With r²SCAN, we obtain for the Pr-Mn-Sn compound PrMn6Sn6 (Immm) a shortest Mn–Sn distance of 2.78 Å, a shortest Sn–Sn bond length of 2.88 Å and a shortest Pr–Sn distance of 3.10 Å.

With r²SCAN, we obtain for BaSrAg (C2/m) a shortest Sr–Ag distance of 3.37 Å and a shortest Ba–Ag distance of 3.52 Å.